First-principles data

formula & space group & functional & remark & result \\
\hline
AuRbI$_{3}$ & C2/m, No. 12 & revPBE & it relaxed far from the starting structure & unit cell volume (20 atoms) 1090 Å³; volume per atom 54.49 Å³ \\
WSeTe & P-3m1, No. 164 & optB88-vdW & - & cell volume V (6 atoms) 146.1 Å³; volume per atom 24.35 Å³ \\
Ni$_{9}$Fe$_{7}$ & I4/mmm, No. 139 & EAM (force field) & not the ground state; doubtful: it relaxed to a cell whose proportions differ from the given one's by over 8% & unit-cell volume 360.3 Å³; number of atoms in the cell 32 \\
InScYN$_{3}$ & Pm, No. 6 & MACE-MPA-0 (machine-learned potential) & - & unit cell volume (12 atoms) 157.2 Å³ \\
Mn2NiGe & P4/mmm & r²SCAN & doubtful & volume of the unit cell 53.36 Å³; number of atoms in the cell 4; volume per atom 13.34 Å³ \\
MoCo4Al3 & P4/mmm & r²SCAN & - & unit cell volume 96.36 Å³; number of formula units Z 1; volume per atom 12.05 Å³ \\
Pt$_{3}$Pd & Pm-3m, No. 221 & GGA-PBE & - & unit cell volume 62.21 Å³; number of formula units Z 1 \\
LiMg14SbO16 & P4/mmm & GGA-PBEsol & - & volume of the unit cell 313.1 Å³; number of formula units Z 1 \\
BiZrSe & C2/m, No. 12 & DFT-LDA & - & unit-cell volume (Z = 4) 283.3 Å³ \\
InY$_{3}$ & Immm, No. 71 & r²SCAN & - & cell volume 239.1 Å³; number of atoms in the cell 8 \\
Hf$_{2}$C & R-3m, No. 166 & DFT-LDA & - & unit cell volume (hexagonal axes, 9 atoms) 140.2 Å³ \\
Ga$_{4}$In$_{2}$P$_{3}$As$_{3}$ & P1, No. 1 & GGA-PBEsol & - & unit cell volume (12 atoms) 276.0 Å³ \\
GaAgGeO$_{4}$ & I-4, No. 82 & r²SCAN & - & unit cell volume 206.4 Å³; number of formula units Z 2; volume per atom 14.74 Å³ \\
GaNi$_{2}$ & P6$_{3}$/mmc, No. 194 & DFT-LDA & - & unit cell volume (Z = 2) 66.33 Å³ \\
CaMg3Ni8 & R3m & r²SCAN & - & unit cell volume (hexagonal axes) 482.0 Å³; number of formula units Z 3 \\
IrTiGe & P-6m2, No. 187 & MACE-MPA-0 (machine-learned potential) & - & volume of the unit cell (Z = 1) 45.42 Å³; volume per atom 15.14 Å³ \\
rutile tin(IV) oxide & P4$_{2}$/mnm, No. 136 & AM05+SOC & - & cell volume 73.46 Å³; number of formula units Z 2 \\
ordered Ge$_{1.5}$Sn$_{1.5}$N$_{4}$ & Pm, No. 6 & GGA-PBE & - & unit cell volume 204.9 Å³; number of atoms in the cell 14 \\
PtPd$_{5}$Sr$_{4}$P$_{6}$ & Immm, No. 71 & r²SCAN & - & unit cell volume (Z = 2) 609.9 Å³ \\
La4Ni8AgAuSb6 & I-42m & GGA-PBEsol & - & unit-cell volume 767.4 Å³; number of atoms in the cell 40 \\
AsOF & P2$_{1}$, No. 4 & rVV10 & - & unit cell volume (6 atoms) 99.32 Å³; volume per atom 16.55 Å³ \\
TlCu$_{2}$Lu & Fm-3m, No. 225 & GGA-PBEsol & - & unit cell volume 273.4 Å³; number of formula units Z 4 \\
TaMg$_{2}$Na$_{3}$O$_{6}$ & C2/m, No. 12 & r²SCAN & - & unit cell volume 262.1 Å³; number of formula units Z 2 \\
ScLuB$_{2}$S$_{6}$ & R-3, No. 148 & GGA-PBEsol & - & unit-cell volume (hexagonal axes, 30 atoms) 586.7 Å³ \\
FePd$_{3}$Mn$_{4}$ & P4/mmm, No. 123 & HSE & - & unit cell volume 123.0 Å³; number of atoms in the cell 8 \\
HgLi$_{4}$P$_{2}$ & Immm, No. 71 & r²SCAN+rVV10 & - & cell volume 296.1 Å³; number of formula units Z 2 \\
cesium vanadium trioxide & Pbcm, No. 57 & BLYP & it relaxed far from the starting structure & cell volume 500.2 Å³; number of formula units Z 4 \\
Zn$_{6}$Co$_{2}$FeMnBe$_{6}$ & I-42m, No. 121 & DFT-LDA & - & unit cell volume 326.8 Å³; number of atoms in the cell 32 \\
Sn$_{3}$CaBa & Cmcm, No. 63 & r²SCAN & - & cell volume V 683.8 Å³; number of formula units Z 4 \\
CoIrW$_{2}$ & Pmmm, No. 47 & r²SCAN & - & unit cell volume (Z = 1) 55.88 Å³ \\
SnPdAuIn & F-43m, No. 216 & PET-OMat-S (machine-learned potential) & - & conventional cell volume (16 atoms) 329.9 Å³ \\
alpha-platinic oxide & P-3m1, No. 164 & vdW-DF3-opt1 & - & cell volume V (Z = 1) 34.45 Å³ \\